Computed values

r²SCAN predicts that Tl2SrPbO6 [R3, #146] has a ΔE(VB1–VB2) of 0.00 eV.
r²SCAN predicts that Cs5RbF6 [C2/m, #12] has a ΔE(VB1–VB2) of 0.00 eV.
r²SCAN gives Cs2RbIn9 [I-4m2, #119] a ΔE(VB1–VB2) of 0.34 eV.
r2SCAN+rVV10 gives C12H12O2S [P1, #1] a ΔE(VB1–VB2) of 0.02 eV.
r²SCAN gives NaLiZn2F6 [C2/c] a ΔE(VB1–VB2) of 0.00 eV.
r²SCAN predicts that alpha-bismuth sesquioxide has a ΔE(VB1–VB2) of 0.00 eV.
r²SCAN gives TmAgHfS4 [Imma, #74] a ΔE(VB1–VB2) of 0.07 eV.
r²SCAN gives BiSb3O9 [P2_1/m, #11] a ΔE(VB1–VB2) of 0.12 eV.
r2SCAN+rVV10 predicts that KTl3In2Cl6 [C2/m, #12] has a ΔE(VB1–VB2) of 0.24 eV.
r²SCAN gives Ca5As2OS [Cmc2_1, #36] a ΔE(VB1–VB2) of 0.04 eV.
r2SCAN+rVV10 gives TcC3O3Cl [I-43m, #217] a ΔE(VB1–VB2) of 0.00 eV.
r²SCAN gives ScInS2 [P6_3/mmc, #194] a ΔE(VB1–VB2) of 1.25 eV.
r²SCAN predicts that sodium metaplumbate (Na2PbO3) [C2/m, #12] has a ΔE(VB1–VB2) of 0.00 eV.
r2SCAN+rVV10 predicts that C16H12O5S [P-1, #2] has a ΔE(VB1–VB2) of 0.22 eV.
r²SCAN predicts that K2B2S7 [C2/c, #15] has a ΔE(VB1–VB2) of 0.04 eV.
r²SCAN predicts that Pb2BiTaO6 [R-3] has a ΔE(VB1–VB2) of 0.44 eV.